Task: estimate the r2SCAN with HSE06 band edges result for H in an interstitial position (H_i) in BaSi(PO4)2 (space group C2/m).
Answer: ZPL for capture of a valence-band hole (initial charge state -1) 4.10 eV

Q: What does r2SCAN+rVV10 give for C8H12Cl4FeN6 (space group P-1)?
A: The mean Bader atomic volume of iron is 9.8 Å^3, the mean Bader atomic volume of carbon is 8.4 Å^3, the mean Bader atomic volume of nitrogen is 13.3 Å^3, the mean Bader atomic volume of hydrogen is 4.0 Å^3 and the mean Bader atomic volume of chlorine is 30.0 Å^3.